Simulation summary

compound  space group  functional  excess of the least direct gap over the band gap by DD-r2SCANH [eV]
Hf₃Ni₃Sb₄  I4̄3d  DD-r²SCANH with spin-orbit coupling  0.19
2H-MoS₂  P6₃/mmc  DD-r²SCANH with spin-orbit coupling  0.63
Ca3Ti2O7  Pbcn  DD-r²SCANH  0.08
Ba₃Sn₂O₇  I4/mmm  DD-r²SCANH with spin-orbit coupling  0.26
Mg₃BN₃  P4/mmm  DD-r²SCANH  0.229